Crystal & Symmetry & Theory & Result \\
\hline
orthorhombic ordered Mg$_{1.5}$Zn$_{4.5}$Ag & #71 & r2SCAN & unit-cell volume (28 atoms) 470.1 Å³ \\
SnHg3Se4 & I4/mmm & PBEsol & unit-cell volume 376.2 Å³; number of atoms in the cell 16 \\
cubic Sr$_{2}$MgReO$_{6}$ & #225 & PBE & unit-cell volume 506.7 Å³; number of formula units Z 4; volume per atom 12.67 Å³ \\
orthorhombic ordered Hf$_{0.5}$Zr$_{0.5}$GeO$_{4}$ & #38 & r2SCAN & unit-cell volume (24 atoms) 256.2 Å³ \\
rhombohedral Y$_{2}$CO & #166 & PBEsol & unit-cell volume (hexagonal axes, 12 atoms) 178.7 Å³ \\
cubic V$_{6}$CoGa & #210 & r2SCAN & unit-cell volume (Z = 8) 821.8 Å³; volume per atom 12.84 Å³ \\
orthorhombic LiSi$_{2}$As$_{3}$ & #44 & PBEsol & unit-cell volume (Z = 2) 255.9 Å³ \\
rhombohedral Ba$_{3}$La$_{4}$O$_{9}$ & #155 & PBEsol & unit-cell volume (hexagonal axes) 923.7 Å³; number of formula units Z 3 \\
orthorhombic Sc$_{2}$CuSi$_{3}$ & #69 & r2SCAN & unit-cell volume 788.6 Å³; number of atoms in the cell 48 \\
rhombohedral CsHf$_{12}$In$_{3}$Bi$_{3}$ & #166 & r2SCAN+rVV10 & unit-cell volume (hexagonal axes, Z = 6) 2829 Å³ \\
trigonal W$_{2}$RuPd$_{2}$Si$_{4}$ & #156 & HSE06 & unit-cell volume (Z = 1) 146.1 Å³; volume per atom 16.24 Å³ \\
trigonal Sc$_{9}$In$_{3}$N$_{2}$ & #164 & PBEsol & unit-cell volume 262.5 Å³; number of formula units Z 1; volume per atom 18.75 Å³ \\
cubic Li$_{2}$RhGa & #216 & LDA & unit-cell volume (Z = 4) 199.4 Å³ \\
orthorhombic PbRuO$_{3}$ & #74 & r2SCAN & unit-cell volume (Z = 4) 247.5 Å³ \\
tetragonal YSc$_{2}$N$_{3}$ & #123 & PET-MAD-S 1.6 (machine-learned potential) & unit-cell volume (Z = 2) 150.4 Å³; volume per atom 12.53 Å³ \\
Cd4SSe2Te & P-4m2 & HSE06 & unit-cell volume 236.5 Å³; number of formula units Z 1 \\
orthorhombic NiGe & - & PBE & unit-cell volume 109.7 Å³; number of atoms in the cell 8; volume per atom 13.71 Å³ \\
orthorhombic ZrTi$_{3}$O$_{8}$ & #65 & MACE-MPA-0+D3(BJ) (machine-learned potential) & unit-cell volume 267.0 Å³; number of formula units Z 2; volume per atom 11.12 Å³ \\
Mg2Cd2ZnS5 & Cm & HSE06 & unit-cell volume (20 atoms) 463.2 Å³ \\
tetragonal TaWN$_{2}$ & #123 & MACE-MPA-0 (machine-learned potential) & unit-cell volume (Z = 1) 42.85 Å³; volume per atom 10.71 Å³ \\
tetragonal AcAl$_{2}$ & #141 & r2SCAN & unit-cell volume 334.9 Å³; number of atoms in the cell 12; volume per atom 27.91 Å³ \\
monoclinic CuMgAlSe$_{3}$ & #8 & SG4 & unit-cell volume 273.3 Å³; number of formula units Z 2 \\
monoclinic K$_{2}$NaGaI$_{4}$ & #10 & HSE03 & unit-cell volume 324.3 Å³; number of atoms in the cell 8; volume per atom 40.54 Å³ \\
Sc6SnGeS4 & C2/m & r2SCAN & unit-cell volume (24 atoms) 466.9 Å³ \\
rhombohedral Y$_{2}$Ir$_{7}$ & #166 & r2SCAN & unit-cell volume (hexagonal axes) 940.7 Å³; number of formula units Z 6 \\
rutile SnO$_{2}$ & #136 & MACE-MPA-0 (machine-learned potential) & unit-cell volume 75.20 Å³; number of formula units Z 2 \\
monoclinic La$_{2}$CrO$_{6}$ & #15 & r2SCAN & unit-cell volume (Z = 4) 513.0 Å³ \\
TiGeO4 & P2/c & HSE06 & unit-cell volume 115.3 Å³; number of atoms in the cell 12; volume per atom 9.610 Å³ \\
cubic NbAlF$_{3}$ & #221 & PET-MAD-S 1.6 (machine-learned potential) & unit-cell volume 77.72 Å³; number of formula units Z 1 \\
trigonal Bi$_{2}$Hg$_{2}$Te$_{3}$ & #164 & r2SCAN+rVV10 & unit-cell volume 238.8 Å³; number of formula units Z 1; volume per atom 34.12 Å³ \\
monoclinic Mg$_{3}$Cd$_{3}$Se$_{4}$S$_{2}$ & #8 & MACE-MPA-0 (machine-learned potential) & unit-cell volume 657.7 Å³; number of atoms in the cell 24; volume per atom 27.41 Å³ \\
Cd3HgTe4 & P-43m & Stillinger-Weber (force field) & unit-cell volume (8 atoms) 271.3 Å³ \\